According to DFT (r2SCAN), VP4 in C2/c (at 600 K) has a lattice thermal conductivity (a) of 16 W/(m K), a lattice thermal conductivity (b) of 8.1 W/(m K) and a lattice thermal conductivity (c) of 10 W/(m K).

At the DFT (r2SCAN) level, La4In3Ge in Pmm2 shows a shear modulus of 28.2 GPa, a Young's modulus of 71.8 GPa, a Poisson ratio of 0.27, a density of 6.39 g/cm³, a hydrostatic bulk modulus of 52.5 GPa and a universal anisotropy index of 0.68.

According to DFT (r2SCAN), Y2ScMgC in P4/mmm (remark: metallic, and in good metals electrons carry most of the heat) has a bulk over shear modulus of 1.45, a longitudinal sound speed of 6.17 km/s, a transverse sound speed of 3.70 km/s, a mean sound speed of 4.09 km/s, a Debye temperature of 428 K and a minimum lattice thermal conductivity of 0.93 W/(m K).

At the DFT (r2SCAN) level, YRhAl11 in C2/m shows an elastic constant (C46) of -10.5 GPa.

At the r²SCAN+U level, Tl2MnCrF6 in I4/mmm shows a field gradient Vzz (Tl) of 3.49 ×10²¹ V/m², a field gradient's asymmetry (Tl) of 0.00, a field gradient Vzz (Mn) of -3.26 ×10²¹ V/m², a field gradient's asymmetry (Mn) of 0.00, a quadrupole coupling size (Mn) of 26.0 MHz and a highest NQR line (Mn) of 7.81 MHz.

According to DFT (r2SCAN), BaPd2Cu3 in P6/mmm has a formation energy of -0.2 eV per atom.

According to DFT (r2SCAN), Sr6Ga5N in R-3c has a field gradient Vzz (Sr) of -5.64 ×10²¹ V/m², a field gradient's asymmetry (Sr) of 0.46, a quadrupole coupling size (Sr) of 41.6 MHz, a highest NQR line (Sr) of 6.81 MHz, a field gradient Vzz (N) of 0.56 ×10²¹ V/m² and a field gradient's asymmetry (N) of 0.00.

According to DD-r²SCANH+SOC, W2S3Se in R3m has a theoretical smallest direct gap of 1.878 eV.